Simulation summary

r²SCAN run on Pt2PdIn (space group I-4m2) finished: resistivity times mean free path along worst axis = 15.3 ×10⁻¹⁶ Ω m²
r²SCAN run on In3La2Sn (space group Pmm2, #25) finished: resistivity times mean free path along worst axis = 33.4 ×10⁻¹⁶ Ω m²
r²SCAN run on FeNi5Ti6 (space group P2/m, #10) finished: resistivity times mean free path along worst axis = 19.3 ×10⁻¹⁶ Ω m², spin polarisation of current = -37 %
r²SCAN run on Ir4La2Sb3Sn (space group P-4m2, #115) finished: resistivity times mean free path along worst axis = 25.6 ×10⁻¹⁶ Ω m²
r²SCAN run on Ir4Ta3Ti (space group P4/mmm, #123) finished: resistivity times mean free path along worst axis = 14.4 ×10⁻¹⁶ Ω m²
r²SCAN run on C3Hf6NO2 (space group C2/m, #12) finished: resistivity times mean free path along worst axis = 24.1 ×10⁻¹⁶ Ω m²
r²SCAN run on Mo6Nb2W (space group C2/m, #12) finished: resistivity times mean free path along worst axis = 8.43 ×10⁻¹⁶ Ω m²
r²SCAN run on Sb2Si2Zr5 (space group Cmce, #64) finished: resistivity times mean free path along worst axis = 48.8 ×10⁻¹⁶ Ω m²
r²SCAN run on As2CY6 (space group P2_1/c, #14) finished: resistivity times mean free path along worst axis = 80.1 ×10⁻¹⁶ Ω m², spin polarisation of current = 52 %
r²SCAN run on Cu4Ga2Y3 (space group C2/m, #12) finished: resistivity times mean free path along worst axis = 20.2 ×10⁻¹⁶ Ω m²
r²SCAN run on Fe6Hf5Zr (space group Cmmm, #65) finished: resistivity times mean free path along worst axis = 28.6 ×10⁻¹⁶ Ω m²
r²SCAN run on La2Ag2Ga3 (space group C2/m) finished: resistivity times mean free path along worst axis = 24.5 ×10⁻¹⁶ Ω m²
r²SCAN run on Fe13Ge2 (space group P-1) finished: resistivity times mean free path along worst axis = 15.6 ×10⁻¹⁶ Ω m², spin polarisation of current = 65 %
r²SCAN run on Ba3Ca2Sr7 (space group P2/m, #10) finished: resistivity times mean free path along worst axis = 111 ×10⁻¹⁶ Ω m², spin polarisation of current = -35 %
r²SCAN run on YMg3Pt2 (space group C2/m) finished: resistivity times mean free path along worst axis = 29.6 ×10⁻¹⁶ Ω m²
r2SCAN+rVV10 run on AgBiBr6Tl (space group P-31c, #163) finished: resistivity times mean free path along worst axis = 55.1 ×10⁻¹⁶ Ω m²
r²SCAN run on VMn3Co4 (space group I4/mmm) finished: resistivity times mean free path along worst axis = 46.3 ×10⁻¹⁶ Ω m², spin polarisation of current = 74 %
r²SCAN run on Ir2Ti3Zn (space group P-3m1, #164) finished: resistivity times mean free path along worst axis = 15.8 ×10⁻¹⁶ Ω m²
r²SCAN run on MoTiZn2 (space group P4/mmm, #123) finished: resistivity times mean free path along worst axis = 20.7 ×10⁻¹⁶ Ω m²
r²SCAN run on SrNiRh (space group Imma) finished: resistivity times mean free path along worst axis = 28.7 ×10⁻¹⁶ Ω m²
r²SCAN run on Ni2Cu3Zn2 (space group P-1) finished: resistivity times mean free path along worst axis = 8.47 ×10⁻¹⁶ Ω m²
r²SCAN run on Sc2ZnB2 (space group Cmmm) finished: resistivity times mean free path along worst axis = 15.9 ×10⁻¹⁶ Ω m²
r²SCAN run on AuBaPdSn2 (space group P4/nmm, #129) finished: resistivity times mean free path along worst axis = 58.6 ×10⁻¹⁶ Ω m²
r²SCAN run on Mg4Ni3Pd (space group R-3m, #166) finished: resistivity times mean free path along worst axis = 11.6 ×10⁻¹⁶ Ω m², spin polarisation of current = 46 %
r²SCAN run on TiWB (space group Fmmm) finished: resistivity times mean free path along worst axis = 16.1 ×10⁻¹⁶ Ω m²
r²SCAN run on Bi2Pd2Pt (space group R-3m, #166) finished: resistivity times mean free path along worst axis = 14.6 ×10⁻¹⁶ Ω m²
r²SCAN run on ErGaRh (space group Pnma, #62) finished: resistivity times mean free path along worst axis = 46.1 ×10⁻¹⁶ Ω m²
r²SCAN run on Ca3N8Nb3Ti (space group R-3m, #166) finished: resistivity times mean free path along worst axis = 31.5 ×10⁻¹⁶ Ω m²
r²SCAN run on Ti4PdCu (space group P4/mmm) finished: resistivity times mean free path along worst axis = 28.6 ×10⁻¹⁶ Ω m²
r²SCAN run on τ-manganese aluminum (space group P4/mmm, #123) finished: resistivity times mean free path along worst axis = 22.3 ×10⁻¹⁶ Ω m²
r²SCAN run on Ni2SbSr5 (space group I4/mcm, #140) finished: resistivity times mean free path along worst axis = 60.3 ×10⁻¹⁶ Ω m², spin polarisation of current = -4 %
r²SCAN run on Y3Co3Si7 (space group Amm2) finished: resistivity times mean free path along worst axis = 43.9 ×10⁻¹⁶ Ω m²